hexagonal TiCr₂GeC₂ (P6₃/mmc), double counting: fixed, bands: r2scan, kelvin: 600; r2SCAN+DMFT at 600 K with a fixed double counting; magnetic ions' share of the states at the poorer edge of the gap by DMFT, taken as 0 if there is no gap or a wide band sets it 0.00 %
In3Ti2S8 (Imm2), double counting: fixed, bands: pbesol, kelvin: 600; PBEsol+DMFT at 600 K with a fixed double counting; magnetic ions' share of the states at the poorer edge of the gap by DMFT, taken as 0 if there is no gap or a wide band sets it 0.00 %
orthorhombic Co₃Pd₅ (Cmmm), double counting: fixed, kelvin: 600; PBEsol+DMFT at 600 K with a fixed double counting; magnetic ions' share of the states at the poorer edge of the gap by DMFT, taken as 0 if there is no gap or a wide band sets it 0.00 %; mean lasting moment of the Co atoms by DMFT 1.90 μB
Co2As (Pnma), double counting: fixed, kelvin: 600; PBEsol+DMFT at 600 K with a fixed double counting; magnetic ions' share of the states at the poorer edge of the gap by DMFT, taken as 0 if there is no gap or a wide band sets it 0.00 %
In7V4Se14 (P3), double counting: fixed, bands: pbesol, kelvin: 600; PBEsol+DMFT at 600 K with a fixed double counting; magnetic ions' share of the states at the poorer edge of the gap by DMFT, taken as 0 if there is no gap or a wide band sets it 0.00 %
hexagonal CuMoN₂ (P6₃/mmc), double counting: fixed, bands: r2scan, kelvin: 600; r2SCAN+DMFT at 600 K with a fixed double counting; magnetic ions' share of the states at the poorer edge of the gap by DMFT, taken as 0 if there is no gap or a wide band sets it 0.00 %
trigonal V₃Ni₆ZnGa₂ (P-3m1), double counting: fixed, bands: pbesol, kelvin: 600; PBEsol+DMFT at 600 K with a fixed double counting; magnetic ions' share of the states at the poorer edge of the gap by DMFT, taken as 0 if there is no gap or a wide band sets it 0.00 %
LuFe6Sn6 (P6/mmm); r2SCAN+DMFT at 600 K with a fixed double counting; magnetic ions' share of the states at the poorer edge of the gap by DMFT, taken as 0 if there is no gap or a wide band sets it 0.00 %
Mo3Co (Pm-3n), double counting: fixed, bands: r2scan, kelvin: 600; r2SCAN+DMFT at 600 K with a fixed double counting; magnetic ions' share of the states at the poorer edge of the gap by DMFT, taken as 0 if there is no gap or a wide band sets it 0.00 %
rhombohedral La₄MgMo₂O₁₂ (R-3), double counting: following, bands: pbesol, kelvin: 600; PBEsol+DMFT at 600 K; magnetic ions' share of the states at the poorer edge of the gap by DMFT, taken as 0 if there is no gap or a wide band sets it 0.00 %
1T-vanadium disulfide, double counting: fixed, kelvin: 600; PBEsol+DMFT at 600 K with a fixed double counting; magnetic ions' share of the states at the poorer edge of the gap by DMFT, taken as 0 if there is no gap or a wide band sets it 0.00 %
trigonal Ti₃NbIn₂C₂ (P3m1), double counting: fixed, bands: pbesol, kelvin: 600; PBEsol+DMFT at 600 K with a fixed double counting; magnetic ions' share of the states at the poorer edge of the gap by DMFT, taken as 0 if there is no gap or a wide band sets it 0.00 %